According to r2SCAN+D3(BJ), 1T-hafnium ditelluride (space group P-3m1, #164) has a conventional cell volume (3 atoms) of 92.10 Å³.

According to SevenNet-0 (machine-learned potential), monoclinic AgGaMg2S3Se (space group Cm, #8) has a conventional cell volume of 377.3 Å³ and a number of atoms in the cell of 16.

According to HSE, monoclinic InS2Sc4Se (space group P2/m, #10) has a conventional cell volume of 159.2 Å³ and a number of atoms in the cell of 8.

According to r²SCAN, trigonal MgPt2Si2Y (space group P-3m1, #164) has a conventional cell volume (Z = 1) of 104.8 Å³.

At the r²SCAN level, NdTbO3 (space group P3m1) shows a conventional cell volume (5 atoms) of 73.05 Å³.

According to PBE+U, orthorhombic LiNb2O8V (space group Pmmn, #59) has a conventional cell volume (Z = 2) of 321.4 Å³.

According to HSE06+D3, orthorhombic I2InK (space group Pnma, #62) has a conventional cell volume of 644.5 Å³, a number of formula units Z of 4 and a volume per atom of 40.28 Å³.

At the PET-OMat-S (machine-learned potential) level, CoPdTe4 (space group P2/m) shows a conventional cell volume of 146.2 Å³ and a number of atoms in the cell of 6.

At the r2SCAN+U level, tetragonal O4TaV (space group I41/a, #88) shows a conventional cell volume (96 atoms) of 1069 Å³ and a volume per atom of 11.14 Å³.

According to r2SCANh, triclinic Cu8Ga7O16Os (space group P1, #1) has a conventional cell volume (32 atoms) of 372.2 Å³.

According to r2SCAN+rVV10, trigonal Ge2Na2O7Si2 (space group P-3, #147) has a conventional cell volume (13 atoms) of 167.8 Å³.

At the SevenNet-0+D3(BJ) (machine-learned potential) level, trigonal In6SSe3Te2 (space group P3m1, #156) shows a conventional cell volume (Z = 1) of 365.0 Å³.

At the MACE-MPA-0 (machine-learned potential) level, tetragonal In5LaRe (space group P4/mmm, #123) shows a conventional cell volume of 176.1 Å³, a number of formula units Z of 1 and a volume per atom of 25.15 Å³.

According to r²SCAN, Sc2ZrTaN5 (space group P-1) has a conventional cell volume (18 atoms) of 224.1 Å³.

At the DFT-LDA level, rutile magnesium fluoride (space group P42/mnm, #136) shows a conventional cell volume (Z = 2) of 64.27 Å³.

At the r²SCAN level, monoclinic B2TiV (space group Pm, #6) shows a conventional cell volume (Z = 1) of 39.04 Å³.

According to HSE, Mg2ScWSO5 (space group P1) has a conventional cell volume of 122.9 Å³, a number of atoms in the cell of 10 and a volume per atom of 12.29 Å³.

At the r²SCAN level, Ni7Ir3 (space group C2/m) shows a conventional cell volume (20 atoms) of 237.0 Å³.

According to r2SCAN+rVV10, orthorhombic BiSc3Te6 (space group Fdd2, #43) has a conventional cell volume of 2514 Å³ and a number of atoms in the cell of 80.

According to r²SCAN, tetragonal Al3FeMn4 (space group I4/mmm, #139) has a conventional cell volume (Z = 2) of 210.2 Å³.

According to PET-MAD-S 1.6 (machine-learned potential), orthorhombic Ag3Al2InZr6 (space group Cmmm, #65) has a conventional cell volume of 477.2 Å³ and a number of formula units Z of 2.

According to GGA-PBE, rhombohedral GaInN2 (space group R3m, #160) has a conventional cell volume (hexagonal axes) of 168.8 Å³ and a number of formula units Z of 3.

According to PET-OMat-S (machine-learned potential), tetragonal AgPt2Ti (space group I4/mmm, #139) has a conventional cell volume of 125.9 Å³ and a number of atoms in the cell of 8.

According to r²SCAN, orthorhombic AlNb8 (space group Fmmm, #69) has a conventional cell volume (Z = 4) of 641.1 Å³.